Calculated properties

| formula | symmetry | system | method | work function [eV] |
|---|---|---|---|---|
| IrRuTaMg | F-43m | (110)-oriented surface, film 19.8 angstroms in thickness | PBEsol | 4.48 |
| Zr6ON | R32 | (10-11) surface, ending in half a plane of Zr over Zr and O | r2SCAN | 3.18 |
| La5Sb4Te | Immm | (103)-oriented surface | r2SCAN | 3.35 |
| YTiAs | P4/nmm | (001) surface, ending in Y over As | r2SCAN | 2.61 |
| SnMnSb2O8 | Cmmm | (010)-oriented surface, terminated by 2 O over MnSnSb2O4 | r2SCAN | 5.54 |
| CdHgTeSe | R3m | (10-11)-oriented surface, terminated by Te over Cd | r2SCAN+rVV10 | 5.02 |
| Zr2N | P4_2/mnm | (111)-oriented surface | r2SCAN | 3.87 |
| CuMg2 | Fddd | (010)-oriented surface, terminated by Mg over Mg2Cu2 | r2SCAN | 3.79 |
| Ti3GeC | Cmcm | (001)-oriented surface, terminated by Ti over C | r2SCAN | 3.65 |
| In5RhTb | P4/mmm | (001)-oriented surface, terminated by TbIn over 2 In | r2SCAN | 3.57 |
| Zn2Au2MgSc | P-3m1 | (0001)-oriented surface, terminated by Mg over AuZn | r2SCAN | 2.94 |
| Pb2Sc3N2 | P-3m1 | (0001)-oriented surface | r2SCAN | 4.74 |